r²SCAN predicts that Ta11Al4 (P2/m, #10) has a product of resistivity and electron mean free path along the least favourable axis of 30.7 ×10⁻¹⁶ Ω m². r²SCAN gives Sm(HCO2)3 (R3m) a G of 35.5 GPa, a Young's modulus of elasticity of 94.0 GPa, a Poisson's ratio (μ) of 0.32, a mass density of 3.70 g/cm3, a bulk modulus under hydrostatic loading of 87.7 GPa and a Ranganathan–Ostoja-Starzewski anisotropy index of 0.37. r²SCAN+U predicts that Ca3Mg2V3O12 (I4_1/acd, #142) has a net spin moment of 0.05 μB/atom. HSE gives MgTaOsAl (F-43m, #216) a calculated band gap E_g of 1.06 eV. r²SCAN predicts that ordered Y2CTe0.5S0.5 (P-6m2, #187) has a compression modulus of 100 GPa. r²SCAN predicts that La5Y3O12 (I2_12_12_1, #24) has a powder SHG coefficient of 0.44 pm/V, a largest nonlinear optical coefficient d with fundamental and second harmonic polarised in the same direction of 0.60 pm/V and a nonlinear optical Miller delta δ_M of 0.017 pm/V. r²SCAN gives Sc2GaSn3 (I4_1/amd, #141) a 11 component of the elastic stiffness tensor in Voigt notation of 129 GPa, a 12 component of the elastic stiffness tensor in Voigt notation of 71.2 GPa, a 13 component of the elastic stiffness tensor in Voigt notation of 34.9 GPa, a 33 component of the elastic stiffness tensor in Voigt notation of 116 GPa, a 44 component of the elastic stiffness tensor in Voigt notation of 43.9 GPa and a 66 component of the elastic stiffness tensor in Voigt notation of 72.5 GPa. r²SCAN gives Ag2AlAsS4 (P1) (remark: signs depend on the cell's orientation) a piezoelectric coefficient e11 of 0.44 C/m², a piezoelectric coefficient e12 of 0.42 C/m², a piezoelectric coefficient e13 of 0.23 C/m², a piezoelectric coefficient e14 of 0.11 C/m², a piezoelectric coefficient e15 of -0.03 C/m² and a piezoelectric coefficient e16 of 0.07 C/m². r²SCAN gives Y3Ni2Sn3 (Cmcm, #63) a product of resistivity and electron mean free path along the least favourable axis of 47.2 ×10⁻¹⁶ Ω m². r²SCAN gives LaScAu4In2 (R-3m, #166) a L* (CIELAB colour) of 82, an a* value of 2, a color parameter b* of 11 and a C* of 11. r²SCAN+U predicts that Ni3Ti(PO4)4 (Pm, #6) has a 44 component of the elastic stiffness tensor in Voigt notation of 58.6 GPa, a 55 component of the elastic stiffness tensor in Voigt notation of 52.3 GPa, a 66 component of the elastic stiffness tensor in Voigt notation of 40.8 GPa, a 15 component of the elastic stiffness tensor in Voigt notation of 3.0 GPa, a 25 component of the elastic stiffness tensor in Voigt notation of 1.5 GPa and a 35 component of the elastic stiffness tensor in Voigt notation of 1.0 GPa. r²SCAN with HSE06 band edges predicts that the Ta3Sb/AlGaN2 (000-1) metal-semiconductor junction (remark: this method failed its lab check) has a Schottky barrier height for electrons of 1.52 eV and a Schottky barrier height for holes of 2.66 eV. r²SCAN predicts that Ti2ReB2 (P4/mbm, #127) has a calculated band gap E_g of 0.00 eV. r²SCAN gives Ti2VSi3 (Amm2) a lowest zone-centre optic mode frequency (negative when imaginary) of 157.8 cm^-1. r²SCAN predicts that Co3(C4O4)2(OH)2 (C2/m, #12) has a distance to the convex hull of 296 meV per atom, a cohesive energy per atom of 5.45 eV atom⁻¹ and a mass density of 2.21 g/cm3. r²SCAN predicts that Y2Ni2Se (R-3m) has an average Bader charge of Y of 1.75 e, an average Bader charge of Ni of -1.01 e and an average Bader charge of Se of -1.49 e.